Calculated properties

We ran r²SCAN on LiLu2RuO6 (P21/c) and found that its cell volume is 217.6 Å³ and its number of atoms in the cell is 20.